compound, space group, functional, result
BiAgPd2, Fm-3m, r2SCAN meta-GGA, λe-ph 0.60; Σλ_ν/λ for the three lowest phonon branches (ν = 1–3) 68 %; SC transition temperature (Tc) 0.84 K; Tc^aniso 0.90 K; McMillan superconducting critical temperature 1.0 K; superconducting transition temperature from the Allen–Dynes formula 1.0 K
TbNiAl, P-62m, r2SCAN meta-GGA, λe-ph 0.50; Σλ_ν/λ for the three lowest phonon branches (ν = 1–3) 25 %; superconducting Tc without 4f moments 1.0 K; superconducting transition temperature from an anisotropic calculation without 4f moments 1.1 K; superconducting transition temperature from the McMillan equation without 4f moments 1.2 K; Allen-Dynes superconducting critical temperature in the absence of 4f moments 1.2 K
Tl2Rh3S2, R-3m, PBEsol + spin-orbit coupling, λe-ph 0.76; Σλ_ν/λ for the three lowest phonon branches (ν = 1–3) 19 %; SC transition temperature (Tc) 4.3 K; Tc^aniso 4.9 K; McMillan superconducting critical temperature 4.7 K; superconducting transition temperature from the Allen–Dynes formula 4.9 K
Bi3CuZr5, P6_3/mcm, PBEsol + spin-orbit coupling, λe-ph 0.30; Σλ_ν/λ for the three lowest phonon branches (ν = 1–3) 14 %; SC transition temperature (Tc) 0.00 K; Tc^aniso 0.00 K; electronic heat capacity coefficient renormalised by electron-phonon coupling 14 mJ/(K² mol of formula units); N(EF) for both spins 0.49 per eV per atom
SnRhY, P-62m, PBEsol + spin-orbit coupling, λe-ph 0.56; Σλ_ν/λ for the three lowest phonon branches (ν = 1–3) 45 %; SC transition temperature (Tc) 0.98 K; Tc^aniso 2.3 K; McMillan superconducting critical temperature 1.2 K; superconducting transition temperature from the Allen–Dynes formula 1.3 K
Sc5SiS4, I4/m, r2SCAN meta-GGA, λe-ph 0.36; Σλ_ν/λ for the three lowest phonon branches (ν = 1–3) 13 %; SC transition temperature (Tc) 0.18 K; Tc^aniso 0.22 K; McMillan superconducting critical temperature 0.20 K; superconducting transition temperature from the Allen–Dynes formula 0.20 K
OsLaSi3, I4mm, PBEsol + spin-orbit coupling, λe-ph 0.45; Σλ_ν/λ for the three lowest phonon branches (ν = 1–3) 22 %; SC transition temperature (Tc) 0.89 K; Tc^aniso 1.1 K; McMillan superconducting critical temperature 1.0 K; superconducting transition temperature from the Allen–Dynes formula 1.1 K
Pd5Se4, P21/c, DFT (PBEsol), λe-ph 0.26; Σλ_ν/λ for the three lowest phonon branches (ν = 1–3) 17 %; SC transition temperature (Tc) 0.00 K; Tc^aniso 0.00 K; electronic heat capacity coefficient renormalised by electron-phonon coupling 10 mJ/(K² mol of formula units); N(EF) for both spins 0.38 per eV per atom